{"compound": "Ag3Ga3Se8Si", "space_group": "P-4, #81", "system": "wavelength: 589", "method": "HSE06 with independent particles", "electronic permittivity by independent particles on HSE06's bands": 6.30}